First-principles data

r2SCAN+rVV10 predicts that ZrAu₂AsP (#59) has a unit cell volume of 1414 Å³ and a number of formula units Z of 16.
DFT (PBEsol) gives TiNbGe₂ (#65) a unit cell volume of 128.2 Å³, a number of atoms in the cell of 8 and a volume per atom of 16.02 Å³.
DFT-LDA predicts that TaNbN₂ (#187) has a unit cell volume of 41.84 Å³, a number of formula units Z of 1 and a volume per atom of 10.46 Å³.
DFT (r2SCAN) gives CaLu₂Au₃ (#164) a unit cell volume of 132.1 Å³ and a number of atoms in the cell of 6.
DFT (r2SCAN) predicts that Re₂Fe₇ (#12) has a unit cell volume (18 atoms) of 220.1 Å³ and a volume per atom of 12.23 Å³.
DFT (r2SCAN) gives TiMnH (#123) a unit cell volume (Z = 1) of 31.92 Å³.
DFT (PBEsol) gives ε-titanium hydride (#139) a unit cell volume (Z = 2) of 41.75 Å³ and a volume per atom of 6.959 Å³.
DFT (PBEsol) gives Fe3RhCo2 (P4/mmm) a unit cell volume of 69.96 Å³ and a number of formula units Z of 1.
r2SCAN+rVV10 predicts that RhMo₂Te₄ (#1) has a unit cell volume of 702.8 Å³ and a number of atoms in the cell of 28.
RPBE predicts that Al₃As₂P (#36) has a unit cell volume of 556.5 Å³, a number of atoms in the cell of 24 and a volume per atom of 23.19 Å³.
OFR2 predicts that TiHfZr₇ (#187) has a unit cell volume of 195.6 Å³ and a number of atoms in the cell of 9.
DFT (r2SCAN) predicts that Hf6Hg4C5 (P-3m1) has a unit cell volume of 238.9 Å³ and a number of formula units Z of 1.
DFT (PBE) gives Y₂Al₃N₅ (#139) a unit cell volume (20 atoms) of 231.2 Å³ and a volume per atom of 11.56 Å³.
r2SCAN+U predicts that CrRuO₄ (#14) has a unit cell volume (12 atoms) of 123.0 Å³.
DFT (PBE) gives Ge₅S₄Se (#139) a unit cell volume of 422.7 Å³, a number of formula units Z of 2 and a volume per atom of 21.13 Å³.
PBE+U predicts that Rb2V6O13 (C2/m) has a unit cell volume (Z = 2) of 552.7 Å³.